Computed values

## rhombohedral NiFe in R-3m, no. 166
PET-OMat-S (machine-learned potential) results
cell volume (hexagonal axes): 67.31 Å³
number of atoms in the cell: 6
volume per atom: 11.22 Å³

## trigonal MgZrCl6 in P-31c, no. 163
DFT-r2SCAN results
cell volume (16 atoms): 432.0 Å³